SrNiSeO<sub>6</sub> [P312, No. 149]
functional: MS1
unit cell volume (Z = 1): 113.0 Å³

Zr<sub>2</sub>OsPtSb<sub>2</sub> [P-4m2, No. 115]
functional: DFT (PBEsol)
conventional cell volume (6 atoms): 126.1 Å³